Computed values

crystal & symmetry & method & remark & formation energy [eV atom⁻¹] \\
\hline
Co2VSi2 & I4/mmm & HSE & doubtful: a missing or small moment may come from starting with too little spin, or none & -0.16 \\